With r²SCAN shifted to the HSE06 gap, we obtain for KNaCuF₆ in P312 a refractive index in the long-wavelength limit of 1.61, an electronic dielectric constant of 2.58, an index of refraction at 589 nm of 1.89, a birefringence in the long-wavelength limit of 0.034, a birefringence at a wavelength of 589 nm of 0.070 and a photon energy at which the direct absorption coefficient reaches 1 μm⁻¹ of 2.10 eV.
With r²SCAN, we obtain for Ti₂MnNiPt₂Al₂ in P4̄m2 a Ti 3d projected DOS at the Fermi level (states/eV per Ti atom) of 0.58, a Mn 3d projected DOS at the Fermi level (states/eV per Mn atom) of 0.27, a Ni 3d projected DOS at the Fermi level (states/eV per Ni atom) of 0.71, a Pt 5d projected DOS at the Fermi level (states/eV per Pt atom) of 0.24 and an Al 3p projected DOS at the Fermi level (states/eV per Al atom) of 0.19.
With PBEsol, we obtain for TiAuGeSi in P4/nmm a density of states within about 0.4 eV of the Fermi energy of 0.521 states/eV per atom.
With r²SCAN+rVV10, we obtain for Cs₃PdBr₅ in P4/mbm an E above hull of 26 meV atom⁻¹, a crystal binding energy relative to isolated atoms of 3.09 eV/atom and a calculated density of 4.33 g cm⁻³.